First-principles data

Compound, Space group, Method, Result
HfZr2TiSe8 (hafnium zirconium titanium selenide), P-4m2, PBEsol+U, cell volume V 276.2 Å³; number of atoms in the cell 12
Ra-Cd-Bi compound RaCd2Bi2, P-3m1, DFT (PBEsol), unit cell volume 174.0 Å³; number of atoms in the cell 5; volume per atom 34.80 Å³
Al7Ge2P7, R3m, r2SCAN+rVV10, "unit-cell volume (hexagonal axes, 48 atoms) 997.9 Å³"
SrAlSbTe4, Pmma, DFT (r2SCAN), volume of the unit cell 508.9 Å³; number of atoms in the cell 14